Computed values

formula & space group & case & theory & remark & surface energy [J/m²] \\
\hline
(100)-oriented cubic Mn$_{3}$SnC surface & Pm$\bar{3}$m & - & r²SCAN & - & 1.24 \\
(10$\bar{1}$0)-oriented hexagonal TiPo surface & P6$_{3}$/mmc & 12.9 Å thick film & r²SCAN+SOC & doubtful: it includes the strain energy of another functional's geometry & -0.11 \\
(10$\bar{1}$0)-oriented hexagonal LaRh$_{3}$Ga$_{2}$ surface & P6/mmm & - & r²SCAN & perhaps lowered by a distortion & 1.64 \\
(001)-oriented tetragonal CoPd$_{2}$ surface & I4/mmm & 16.6 Å thick film & r²SCAN+rVV10 & doubtful: it includes the strain energy of another functional's geometry & 1.79 \\
(100)-oriented tetragonal Co$_{3}$PdNi$_{3}$ surface & I4mm & 6.3 Å thick film & MACE-MPA-0 (machine-learned potential) & - & 2.27 \\
(11$\bar{2}$0)-oriented rhombohedral Mg$_{3}$Y$_{4}$Bi surface & R$\bar{3}$m & 10.6 Å thick film & PET-MAD-S 1.6 (machine-learned potential) & - & 0.91 \\
(100)-oriented triclinic Cd$_{31}$SnSe$_{24}$S$_{8}$ surface & P1 & - & r²SCAN & - & 0.31 \\
Sr2MnTeO6 & P21/c & (10-2) surface & r²SCAN & - & 1.18 \\
LaScNi2Sn2 & P-3m1 & (10-10) surface, 11.5 Å film & r²SCAN+SOC & doubtful: it includes the strain energy of another functional's geometry & 1.65 \\
SrLaO4 & Cm & (010) surface, 8.1 Å film & PET-MAD-S 1.6 (machine-learned potential) & - & 0.85 \\
(0001)-oriented trigonal SrAg$_{2}$S$_{2}$ surface & P$\bar{3}$m1 & 13.8 Å thick film & HSE06 & - & 0.29 \\
(010)-oriented orthorhombic ScC surface & Pnma & - & r²SCAN & - & 2.15 \\
(101)-oriented tetragonal FeCo$_{3}$Ga$_{2}$ surface & P4/mmm & 5.4 Å thick film & vdW-DF-cx & doubtful: it includes the strain energy of another functional's geometry & 2.88 \\
(11$\bar{1}$)-oriented monoclinic MnGa$_{2}$F$_{6}$ surface & C2/c & top layer F (out of GaF$_{4}$), then Ga, GaF$_{3}$ (out of GaF$_{4}$) and F & r²SCAN+U & - & 0.56 \\
Zr4TiZn5 & P4/mmm & (101) surface, 12.7 Å film & vdW-DF-cx & doubtful: it includes the strain energy of another functional's geometry & 2.38 \\
(401)-oriented monoclinic YZr$_{5}$N$_{4}$ surface & C2/m & - & r²SCAN & - & 1.96 \\
(100)-oriented tetragonal RbLiBr$_{2}$ surface & P4/nmm & 10.0 Å thick film & PET-OMat-S (machine-learned potential) & - & 0.12 \\
(112)-oriented orthorhombic MoCoB$_{2}$ surface & Pnma & ISPIN = 1 & PBEsol & - & 3.09 \\
(0001)-oriented rhombohedral GaAlP$_{2}$ surface & R$\bar{3}$m & 12.9 Å thick film & r²SCAN & - & 1.63 \\
(110)-oriented tetragonal LaPtAs surface & I4$_{1}$md & 7.4 Å thick film & PBEsol & - & 1.08 \\
MgYAu2 & P4/mmm & (110) surface, 9.6 Å film & PET-OMat-S (machine-learned potential) & - & 0.74 \\
La3InO6 & R-3 & (21-34) surface & r²SCAN & - & 0.94 \\
SrIr2O6 & P-31m & (0001) surface & r²SCAN & may be polar & 1.08 \\
(100)-oriented tetragonal W$_{3}$Mo surface & I4/mmm & 8.9 Å thick film & EAM (force field) & - & 2.46 \\